Calculated properties

We ran r²SCAN+rVV10 on Sr3In2As4 (space group Pnnm, No. 58) and found that its enthalpy of formation is -1.07 eV atom⁻¹.
When a film of GdGaO3(001) (Pnma) on BP(110) (F-43m) is calculated with r²SCAN+rVV10, the interfacial work of separation is 2.41 J m-2, the minimum distance across the interface d_min is 1.44 angstrom and the interface dipole (ID) is -2.26 eV.
We ran DFT-r2SCAN on the (101) surface of La2MgO4 (space group I4/mmm) (ending in half a plane of MgO over O) and found that its directionally averaged tensile surface stress is 0.5 N/m.
When K2EuF6 (space group Immm, No. 71) (T/K = 300) is calculated with DFT-r2SCAN, the percentage ratio of third-order to harmonic forces under classical thermal sampling is 26, the four-phonon scattering as a percentage of all scattering of heat-carrying phonons is 11 and the wave-like tunneling share of κL in percent is 11.
We ran r²SCAN+rVV10 on TlAg2SbCl6 (space group R-3, No. 148) and found that its mn* parallel to the (001) plane is 0.68 m_0 and its conduction-band effective mass along c is 1.6 m_0.
We ran r²SCAN+rVV10 on glassy Zr24.6Al15.7O33.4N26.3 (remark: a learned potential made the glass) and found that its ρ is 4.77 g/cc.
We ran r²SCAN+U on YMnW2O8 (space group P1, No. 1) and found that its 2p-projected electron count per O site in the occupied bands is 4.9 and its occupied O 2p band center relative to the valence band maximum is -4.46 eV.
We ran r²SCAN+rVV10 with HSE06 band edges on V(Se) in Re6Se7I4 (space group R3c, No. 161) (18b lattice site, (x, y, z) = (0.07, 0.37, 0.17), host decomposition phases as chemical reservoirs) and found that its ΔEf(q = +2) with the Fermi energy at the VBM is 1.92 eV, its ΔEf(q = +1) with the Fermi energy at the VBM is 1.50 eV, its ΔEf(q = 0) with the Fermi energy at the VBM is 1.78 eV and its ΔEf(q = -1) with the Fermi energy at the VBM is 3.92 eV.